compound; symmetry; functional; result
fcc argon; Fm-3m; LDA; "cell volume V 120.2 Å³; number of atoms in the cell 4"
Cu2ZnSnSe4 (CZTSe); I-42m; PET-MAD-S 1.6 (machine-learned potential); conventional cell volume (Z = 2) 371.0 Å³